Computed values

| Formula | Space group | System | Method | RPBE adsorption energy of C [eV] |
|---|---|---|---|---|
| Ba₂O₉Ta₅ | P4/mmm | (001) slab | RPBE | 2.62 |